{"compound": "TiTaWIr", "space_group": "F-43m", "method": "DFT-r2SCAN", "plasma frequency [eV]": 3.17, "rms Fermi velocity [×10⁵ m/s]": 5.52, "resistivity times mean free path [×10⁻¹⁶ Ω m²]": 28.9}
{"compound": "TaRhGe", "space_group": "P-6m2", "method": "DFT-r2SCAN", "plasma frequency [eV]": 3.00, "rms Fermi velocity [×10⁵ m/s]": 5.27, "resistivity times mean free path [×10⁻¹⁶ Ω m²]": 30.0, "lowest plasma frequency [eV]": 2.53, "highest plasma frequency [eV]": 3.21, "resistivity times mean free path along best axis [×10⁻¹⁶ Ω m²]": 27.4}
{"compound": "Y3Pd7Ge4", "space_group": "C2/m", "method": "DFT-r2SCAN", "plasma frequency [eV]": 2.80, "rms Fermi velocity [×10⁵ m/s]": 3.27, "resistivity times mean free path [×10⁻¹⁶ Ω m²]": 22.5, "lowest plasma frequency [eV]": 2.53, "highest plasma frequency [eV]": 3.14, "resistivity times mean free path along best axis [×10⁻¹⁶ Ω m²]": 17.2}
{"compound": "Ca3Cu4", "space_group": "Cmcm", "method": "DFT-r2SCAN", "plasma frequency [eV]": 3.72, "rms Fermi velocity [×10⁵ m/s]": 4.56, "resistivity times mean free path [×10⁻¹⁶ Ω m²]": 17.6, "lowest plasma frequency [eV]": 2.79, "highest plasma frequency [eV]": 4.26, "resistivity times mean free path along best axis [×10⁻¹⁶ Ω m²]": 14.2}
{"compound": "BaSrBiO4", "space_group": "I4mm", "method": "DFT-r2SCAN", "plasma frequency [eV]": 2.86, "rms Fermi velocity [×10⁵ m/s]": 7.32, "resistivity times mean free path [×10⁻¹⁶ Ω m²]": 43.9, "lowest plasma frequency [eV]": 0.14, "highest plasma frequency [eV]": 3.50, "resistivity times mean free path along best axis [×10⁻¹⁶ Ω m²]": 29.3}
{"compound": "CsTl4Sb2", "space_group": "Cmmm", "method": "r2SCAN+rVV10", "plasma frequency [eV]": 2.89, "rms Fermi velocity [×10⁵ m/s]": 6.16, "resistivity times mean free path [×10⁻¹⁶ Ω m²]": 38.6, "lowest plasma frequency [eV]": 2.50, "highest plasma frequency [eV]": 3.14, "resistivity times mean free path along best axis [×10⁻¹⁶ Ω m²]": 33.5}
{"compound": "La4Ga3Ge", "space_group": "Pmm2", "method": "DFT-r2SCAN", "plasma frequency [eV]": 2.25, "rms Fermi velocity [×10⁵ m/s]": 3.01, "resistivity times mean free path [×10⁻¹⁶ Ω m²]": 32.3, "lowest plasma frequency [eV]": 1.57, "highest plasma frequency [eV]": 3.16, "resistivity times mean free path along best axis [×10⁻¹⁶ Ω m²]": 17.2}
{"compound": "Nb3Al3N", "space_group": "Fd-3m", "method": "DFT-r2SCAN", "plasma frequency [eV]": 2.71, "rms Fermi velocity [×10⁵ m/s]": 3.03, "resistivity times mean free path [×10⁻¹⁶ Ω m²]": 21.2}